Calculated properties

## Zr2FeN [P63/mmc]
DFT-PBEsol results
electronic DOS in a window of about ±0.2 eV centered on the Fermi energy: 0.472 states/eV per atom
degree of spin polarisation around EF: -7.30 %
maximum local spin moment: 1.188 Bohr magnetons
orbital magnetic moment of the most magnetic element: 0.020 Bohr magnetons
shear modulus (VRH average): 79.45 GPa
aggregate Young's modulus Y (VRH): 206.5 GPa

## rhombohedral HfZrVS6 [#146]
optB88-vdW results
electronic DOS in a window of about ±0.2 eV centered on the Fermi energy: 0.559 states/eV per atom
degree of spin polarisation around EF: 97.29 %
maximum local spin moment: 1.076 Bohr magnetons